Simulation summary

Task: estimate the r2SCAN+U result for orthorhombic GdTiO3.
Answer: cell volume 237.2 Å³, number of atoms in the cell 20 and volume per atom 11.86 Å³

Q: What does SevenNet-0 (machine-learned potential) give for tetragonal U2Pt2Sn (space group P4/mbm, #127)?
A: The cell volume is 223.0 Å³, the number of atoms in the cell is 10 and the volume per atom is 22.30 Å³.